formula	symmetry	method	lowest zone-center optical phonon frequency (negative if imaginary) [cm^-1]
La2ScInO6	C2/m	SevenNet-l3i5 (machine-learned potential)	46.99